Computed values

| crystal | space group | method | result |
|---|---|---|---|
| Sc4AgGa2Al | R-3m | r2SCAN meta-GGA | conventional cell volume (hexagonal axes, 24 atoms) 460.8 Å³; volume per atom 19.20 Å³ |
| Ti3TaAl2C2 | P3m1 | r2SCAN meta-GGA | unit cell volume (8 atoms) 111.4 Å³ |